Calculated properties

| formula | space group | method | remark | specific surface energy [J m⁻²] |
|---|---|---|---|---|
| hexagonal Sc3Tc (10-11) surface | P63/mmc | r2SCAN | perhaps lowered by a distortion | 1.20 |
| orthorhombic PaZr2 (111) surface | Cmcm | r2SCAN+rVV10 | - | 2.06 |